Calculated properties

r2SCAN predicts that the (0001) surface of Mg3Au (P-3c1) (ending in 3 Mg over Mg) has a work function of 3.4 eV.